According to HSEsol, zinc-blende InAs (space group F-43m) has a cell volume of 221.0 Å³ and a number of formula units Z of 4.
According to r²SCAN+rVV10, W₂PbTl₂O₈ (space group R-3m) has a volume of the conventional unit cell (hexagonal axes) of 675.5 Å³ and a number of atoms in the cell of 39.
According to WC, La3HgO (space group Pm-3m) has a unit cell volume of 124.1 Å³ and a number of formula units Z of 1.
At the PET-MAD-S 1.6 (machine-learned potential) level, InGa3Al2N6 (space group P3m1) shows a cell volume (12 atoms) of 140.7 Å³ and a volume per atom of 11.73 Å³.
According to optB86b-vdW, PbSiP (space group P-3m1) has a volume of the unit cell of 289.1 Å³, a number of formula units Z of 4 and a volume per atom of 24.09 Å³.
At the DFT-r2SCAN level, TaO(AsO4) (space group P21/c) shows a cell volume V (Z = 8) of 841.1 Å³.
According to DFT-r2SCAN, CsRuHgAs (space group Pmmn) has a cell volume V (8 atoms) of 239.8 Å³ and a volume per atom of 29.98 Å³.
According to DFT-PBEsol, B11 AgTi has a unit cell volume (4 atoms) of 66.37 Å³.